Within r2SCAN, Mg<sub>6</sub>Se<sub>5</sub>S (C2/m, #12) is found to have a phonon contribution to the entropy (T = 50 K) of 28 J/(mol K), a phonon contribution to the entropy (T = 100 K) of 115 J/(mol K), a phonon contribution to the entropy (T = 200 K) of 271 J/(mol K), a phonon contribution to the entropy (T = 298 K) of 379 J/(mol K), a phonon contribution to the entropy (T = 600 K) of 582 J/(mol K) and a phonon contribution to the entropy (T = 1000 K) of 733 J/(mol K).
Sn(AsO<sub>4</sub>)F (Pnma, #62) was studied in r2SCAN, where its phonon contribution to the entropy (T = 50 K) equals 12.6 J/(mol K), its phonon contribution to the entropy (T = 100 K) equals 40.6 J/(mol K), its phonon contribution to the entropy (T = 200 K) equals 97.3 J/(mol K), its phonon contribution to the entropy (T = 298 K) equals 144.2 J/(mol K), its phonon contribution to the entropy (T = 600 K) equals 245.7 J/(mol K) and its phonon contribution to the entropy (T = 1000 K) equals 329.0 J/(mol K).
Within r2SCAN, Ba3Si4 (P42/mnm) is found to have a phonon contribution to the entropy (T = 50 K) of 39.9 J/(mol K), a phonon contribution to the entropy (T = 100 K) of 102.2 J/(mol K), a phonon contribution to the entropy (T = 200 K) of 194.6 J/(mol K), a phonon contribution to the entropy (T = 298 K) of 257.6 J/(mol K), a phonon contribution to the entropy (T = 600 K) of 374.5 J/(mol K) and a phonon contribution to the entropy (T = 1000 K) of 462.7 J/(mol K).
LiFe<sub>2</sub>F<sub>6</sub> (P4<sub>2</sub>nm, #102) was studied in r²SCAN+U, where its phonon contribution to the entropy (T = 50 K) equals 10.8 J/(mol K), its phonon contribution to the entropy (T = 100 K) equals 47.7 J/(mol K), its phonon contribution to the entropy (T = 200 K) equals 132.3 J/(mol K), its phonon contribution to the entropy (T = 298 K) equals 201.6 J/(mol K), its phonon contribution to the entropy (T = 600 K) equals 344.7 J/(mol K) and its phonon contribution to the entropy (T = 1000 K) equals 455.4 J/(mol K).
Within r²SCAN+rVV10, CuC4ONH7Cl (C2/m) is found to have a phonon contribution to the entropy (T = 50 K) of 28 J/(mol K), a phonon contribution to the entropy (T = 100 K) of 70 J/(mol K), a phonon contribution to the entropy (T = 200 K) of 141 J/(mol K), a phonon contribution to the entropy (T = 298 K) of 198 J/(mol K), a phonon contribution to the entropy (T = 600 K) of 334 J/(mol K) and a phonon contribution to the entropy (T = 1000 K) of 470 J/(mol K).
Within r²SCAN+rVV10, MoSeS (P-6m2) is found to have a phonon contribution to the entropy (T = 50 K) of 4.8 J/(mol K), a phonon contribution to the entropy (T = 100 K) of 18.6 J/(mol K), a phonon contribution to the entropy (T = 200 K) of 49.5 J/(mol K), a phonon contribution to the entropy (T = 298 K) of 74.1 J/(mol K), a phonon contribution to the entropy (T = 600 K) of 122.7 J/(mol K) and a phonon contribution to the entropy (T = 1000 K) of 160.2 J/(mol K).
Within r²SCAN+U, KMo<sub>5</sub>O<sub>13</sub> (P2<sub>1</sub>, #4) is found to have a phonon contribution to the entropy (T = 50 K) of 23 J/(mol K), a phonon contribution to the entropy (T = 100 K) of 87 J/(mol K), a phonon contribution to the entropy (T = 200 K) of 236 J/(mol K), a phonon contribution to the entropy (T = 298 K) of 365 J/(mol K), a phonon contribution to the entropy (T = 600 K) of 648 J/(mol K) and a phonon contribution to the entropy (T = 1000 K) of 878 J/(mol K).
Within r2SCAN, CuAl<sub>3</sub>P<sub>2</sub>Se<sub>2</sub> (P-4m2, #115) is found to have a phonon contribution to the entropy (T = 50 K) of 20.0 J/(mol K), a phonon contribution to the entropy (T = 100 K) of 64.8 J/(mol K), a phonon contribution to the entropy (T = 200 K) of 148.8 J/(mol K), a phonon contribution to the entropy (T = 298 K) of 213.6 J/(mol K), a phonon contribution to the entropy (T = 600 K) of 343.2 J/(mol K) and a phonon contribution to the entropy (T = 1000 K) of 442.4 J/(mol K).
Within r²SCAN+rVV10, InGaS<sub>3</sub> (Cmc2<sub>1</sub>, #36) is found to have a phonon contribution to the entropy (T = 50 K) of 16.5 J/(mol K), a phonon contribution to the entropy (T = 100 K) of 48.5 J/(mol K), a phonon contribution to the entropy (T = 200 K) of 106.5 J/(mol K), a phonon contribution to the entropy (T = 298 K) of 149.0 J/(mol K), a phonon contribution to the entropy (T = 600 K) of 231.5 J/(mol K) and a phonon contribution to the entropy (T = 1000 K) of 294.5 J/(mol K).
Within r2SCAN, NdMg12 (I4/mmm) is found to have a phonon contribution to the entropy (T = 50 K) of 34 J/(mol K), a phonon contribution to the entropy (T = 100 K) of 129 J/(mol K), a phonon contribution to the entropy (T = 200 K) of 296 J/(mol K), a phonon contribution to the entropy (T = 298 K) of 413 J/(mol K), a phonon contribution to the entropy (T = 600 K) of 632 J/(mol K) and a phonon contribution to the entropy (T = 1000 K) of 796 J/(mol K).
YBiTe<sub>3</sub> (R3m, #160) was studied in r²SCAN+rVV10, where its phonon contribution to the entropy (T = 50 K) equals 45.5 J/(mol K), its phonon contribution to the entropy (T = 100 K) equals 106.5 J/(mol K), its phonon contribution to the entropy (T = 200 K) equals 185.0 J/(mol K), its phonon contribution to the entropy (T = 298 K) equals 233.0 J/(mol K), its phonon contribution to the entropy (T = 600 K) equals 319.0 J/(mol K) and its phonon contribution to the entropy (T = 1000 K) equals 382.5 J/(mol K).
Hg<sub>3</sub>BeSe<sub>4</sub> (I-42m, #121) was studied in r²SCAN+rVV10, where its phonon contribution to the entropy (T = 50 K) equals 85.6 J/(mol K), its phonon contribution to the entropy (T = 100 K) equals 164.8 J/(mol K), its phonon contribution to the entropy (T = 200 K) equals 274.4 J/(mol K), its phonon contribution to the entropy (T = 298 K) equals 346.4 J/(mol K), its phonon contribution to the entropy (T = 600 K) equals 480.8 J/(mol K) and its phonon contribution to the entropy (T = 1000 K) equals 581.6 J/(mol K).
AgMgCr<sub>4</sub>Se<sub>8</sub> (F-43m, #216) was studied in r2SCAN, where its phonon contribution to the entropy (T = 50 K) equals 50 J/(mol K), its phonon contribution to the entropy (T = 100 K) equals 158 J/(mol K), its phonon contribution to the entropy (T = 200 K) equals 343 J/(mol K), its phonon contribution to the entropy (T = 298 K) equals 470 J/(mol K), its phonon contribution to the entropy (T = 600 K) equals 706 J/(mol K) and its phonon contribution to the entropy (T = 1000 K) equals 883 J/(mol K).
TlP5 (Pmc21) was studied in r2SCAN, where its phonon contribution to the entropy (T = 50 K) equals 37.2 J/(mol K), its phonon contribution to the entropy (T = 100 K) equals 75.6 J/(mol K), its phonon contribution to the entropy (T = 200 K) equals 138.6 J/(mol K), its phonon contribution to the entropy (T = 298 K) equals 186.6 J/(mol K), its phonon contribution to the entropy (T = 600 K) equals 283.2 J/(mol K) and its phonon contribution to the entropy (T = 1000 K) equals 357.6 J/(mol K).
Cd<sub>2</sub>ZnO<sub>3</sub> (Imm2, #44) was studied in r2SCAN, where its phonon contribution to the entropy (T = 50 K) equals 23.4 J/(mol K), its phonon contribution to the entropy (T = 100 K) equals 58.2 J/(mol K), its phonon contribution to the entropy (T = 200 K) equals 117.0 J/(mol K), its phonon contribution to the entropy (T = 298 K) equals 163.2 J/(mol K), its phonon contribution to the entropy (T = 600 K) equals 258.0 J/(mol K) and its phonon contribution to the entropy (T = 1000 K) equals 332.4 J/(mol K).
Within r²SCAN+rVV10, BiGa<sub>2</sub>Se<sub>4</sub> (P4/nnc, #126) is found to have a phonon contribution to the entropy (T = 50 K) of 44.1 J/(mol K), a phonon contribution to the entropy (T = 100 K) of 109.9 J/(mol K), a phonon contribution to the entropy (T = 200 K) of 207.9 J/(mol K), a phonon contribution to the entropy (T = 298 K) of 272.3 J/(mol K), a phonon contribution to the entropy (T = 600 K) of 391.3 J/(mol K) and a phonon contribution to the entropy (T = 1000 K) of 479.5 J/(mol K).